Computed values

Formula  Space group  Theory  Result
PdSnSe  Pca21, orthorhombic  r²SCAN  interband threshold energy Eib 0.37 eV; solar absorptance αs (opaque) 47 %; T_vis of a 10 nm film 16 %; hyperbolic bandwidth 0.00 eV; average interband ε₂ between 800 and 2500 nm 17
Ba3Pd4Au4  I-43m  r²SCAN  interband threshold energy Eib 0.45 eV; localised surface plasmon Q factor (−ε1/ε2) for 633 nm light 0.16; solar absorptance αs (opaque) 46 %; T_vis of a 10 nm film 28 %; average interband ε₂ between 800 and 2500 nm 25
LaHoPdTe3  P21/m, monoclinic  r2SCAN+rVV10  interband threshold energy Eib 0.40 eV; solar absorptance αs (opaque) 63 %; T_vis of a 10 nm film 32 %; hyperbolic bandwidth 0.00 eV; average interband ε₂ between 800 and 2500 nm 2.8
CoAuSe2  P21/m  r²SCAN  interband threshold energy Eib 1.05 eV; solar absorptance αs (opaque) 57 %; T_vis of a 10 nm film 26 %; hyperbolic bandwidth 0.00 eV; average interband ε₂ between 800 and 2500 nm 3.6